Simulation summary

Task: estimate the RPA+ on r2SCAN's orbitals result for Bᵢ diffusion in α-quartz germanium dioxide (singly positive) (remark: this method missed its lab check).
Answer: migration energy barrier for 3D percolation 2.94 eV

Task: estimate the DFT-r2SCAN result for BaMg₂AsSb (P3m1).
Answer: calculated density 4.274 g/cc, average nearest-neighbor distance ⟨d_NN⟩ 2.884 Å, lattice parameter a 4.638 Å, lattice constant c 7.978 Å and avg. NN distance at the Ba site (6 neighbors) 3.444 Å

Task: estimate the r2SCAN+U result for Sr₃YCr₂O₈ (P1).
Answer: E_above_hull 15 meV/atom and calculated density 5.40 g/cc

Task: estimate the DFT-r2SCAN result for Sr₃Ti₂ZrO₉ (P3̄m1) (+2.4% biaxial strain in the (0001) plane, other dimensions held).
Answer: minimum optical phonon frequency ω_min at the Γ point (imaginary modes negative) -131.7 cm^-1, mean electronic dielectric constant ε_∞ 5.115, long-wavelength refractive index n_∞ averaged over polarisation directions 2.262 and extraordinary minus ordinary refractive index -0.024

Task: estimate the optB88-vdW result for Fe₈Al (I4/mmm).
Answer: magnetization M 1.71 Bohr magnetons per atom

Task: estimate the DFT-HSE06 result for Gd₂Cu(SO₄)₂(TeO₃)₂ (P1̄).
Answer: calculated min. direct gap 4.39 eV and calculated E_g (with SOC) 4.36 eV

Q: What does DFT-r2SCAN give for Cu2BS3 (Cc) (at 600 K)?
A: The wavenumber below which vibrational modes carry 50% of the heat current is 52 cm^-1 and the wavenumber below which vibrational modes carry 90% of the heat current is 81 cm^-1.

Q: What does DFT-r2SCAN give for Sr2IrSn8 (P4/mmm)?
A: The bulk modulus B_0 is 58 GPa.

Task: estimate the r2SCAN+rVV10 result for C13H9ClO2 (P-1).
Answer: pressure derivative of the band gap -52.0 meV/GPa, calculated dE_g/d ln V 0.61 eV, calculated direct-gap volume deformation potential a_V 0.50 eV and bulk modulus 11.7 GPa

Q: What does DFT-HSE06 give for RbCd₄P₃ (R3̄m)?
A: The calculated min. direct gap is 0.60 eV.

Task: estimate the AM05 result for Mo substituting for Ga in SC16 GaAs (Pa-3) (1 in 16) (remark: doubtful: it includes the strain energy of another functional's geometry).
Answer: substitution energy 2.43 eV

Q: What does r2SCAN+rVV10 give for the (100) face of RhAs₁₁S₁₂Br₁₂ (P1)?
A: The surface energy per unit area is 0.20 J/m².

Q: What does r2SCAN+rVV10 give for C₁₆H₁₄Cl₂N₄OZn (P1̄)?
A: The V_zz(Zn) is 4.20 ×10²¹ V/m², the electric field gradient asymmetry η at the zinc nucleus is 0.97, the modulus of the zinc nuclear quadrupole coupling e²Qq/h is 12.4 MHz, the highest Zn NQR frequency is 3.30 MHz, the V_zz(O) is 17.9 ×10²¹ V/m² and the electric field gradient asymmetry η at the oxygen nucleus is 0.68.

Q: What does DFT-r2SCAN give for LiTl (Cmce)?
A: The average Li Bader charge is 0.86 e and the average Tl Bader charge is -0.86 e.

Q: What does DFT-r2SCAN give for Zn3Ga2Al2 (P-1) (remark: metallic, and in good metals electrons carry most of the heat)?
A: The B/G ratio is 4.17, the longitudinal speed of sound is 4.17 km/s, the transverse speed of sound is 1.78 km/s, the average sound velocity is 2.01 km/s, the T_Debye is 233 K and the minimum lattice thermal conductivity is 0.65 W/(m K).

Q: What does DFT-HSE06 give for NaAgGa₂O₄ (Pc)?
A: The volume per atom is 13.5 Å^3/atom.